* monoclinic GaAl5PAs2Sb3 (Cm, no. 8): MACE-MPA-0 (machine-learned potential) unit-cell volume 620.1 Å³, number of formula units Z 2
* cubic SnPtS (P213, no. 198): hybrid DFT (HSE06) unit-cell volume 230.3 Å³, number of atoms in the cell 12, volume per atom 19.19 Å³
* tetragonal Cu2Au5Hg (I4/mmm, no. 139): DFT-PBEsol unit cell volume 257.4 Å³, number of atoms in the cell 16, volume per atom 16.09 Å³
* monoclinic Mo2WSTe2Se3 (Cm, no. 8): BEEF-vdW cell volume (Z = 2) 425.2 Å³
* TiFe3Al2 (P4/mmm): DFT-PBEsol cell volume (Z = 1) 71.05 Å³
* Ruddlesden-Popper ZrSr2O4 (I4/mmm, no. 139): r²SCAN+rVV10 cell volume V (Z = 2) 214.6 Å³
* tetragonal In2Mg6O (P4/mmm, no. 123): r²SCAN+rVV10 volume of the conventional unit cell 169.1 Å³, number of atoms in the cell 9, volume per atom 18.79 Å³
* Th3P4-type Hf3N4: MACE-MPA-0 (machine-learned potential) unit cell volume (28 atoms) 298.2 Å³
* rhombohedral InGeTe3 (R-3, no. 148): hybrid DFT (HSE06) cell volume V (hexagonal axes, 30 atoms) 1030 Å³
* tetragonal NiMnCl4 (P4/nbm, no. 125): vdW-DF2 unit-cell volume 258.4 Å³, number of formula units Z 2
* rhombohedral B8N4As3P (R3m, no. 160): DFT-PBEsol unit-cell volume (hexagonal axes) 452.8 Å³, number of atoms in the cell 48
* tetragonal Bi4Zn5Mg (P-42m, no. 111): DFT-PBE cell volume V (10 atoms) 292.7 Å³
* MoGa3 (Pm-3m): PET-OMat-S (machine-learned potential) unit cell volume 62.86 Å³, number of formula units Z 1
* tetragonal OsRe3NbHf3 (P4mm, no. 99): r²SCAN+rVV10 volume of the conventional unit cell 134.9 Å³, number of formula units Z 1
* orthorhombic RuHfSi (Ima2, no. 46): DFT (r2SCAN) unit-cell volume (Z = 12) 556.9 Å³
* MgZn7Se8 (F-43m): hybrid DFT (HSE06) unit cell volume 1508 Å³, number of formula units Z 4
* cubic MgH2 (Fd-3m, no. 227): DFT (r2SCAN) unit cell volume 204.5 Å³, number of formula units Z 8
* orthorhombic Zr2CsSe6 (Immm, no. 71): DFT (r2SCAN) cell volume V 486.9 Å³, number of formula units Z 2
* trigonal Ge2P2Te5 (P-3m1, no. 164): rev-vdW-DF2 volume of the conventional unit cell 236.5 Å³, number of atoms in the cell 9, volume per atom 26.28 Å³
* MgCNi3 (Pm-3m): DFT (LDA) cell volume 52.20 Å³, number of formula units Z 1
* monoclinic SnTaZrS6 (Cm, no. 8): rVV10 unit cell volume 407.1 Å³, number of atoms in the cell 18
* tetragonal InAuCa2 (P4/mmm, no. 123): DFT-PBE unit-cell volume 106.2 Å³, number of atoms in the cell 4
* tetragonal In2PAs (P-4m2, no. 115): DFT (LDA) unit-cell volume 210.0 Å³, number of formula units Z 2
* LaCu6 (P21/c): DFT (r2SCAN) conventional cell volume (28 atoms) 417.2 Å³